formula  symmetry  method  remark  max/min LTC anisotropy at 300 K (DFT-HSE06 + BTE)  κL along the lowest-κ direction at 300 K (HSE06, BTE) [W/(m·K)]  Tr(κph)/3 at 300 K at the HSE06 level [W/(m·K)]
SrCrF4  I4/mcm  Boltzmann equation in the hybrid HSE06  without scattering by spins  1.13  3.46  3.61